First-principles data

* tetragonal CoGaSn (No. 139): DFT (r2SCAN) DOS at EF with SOC 0.34 per eV per atom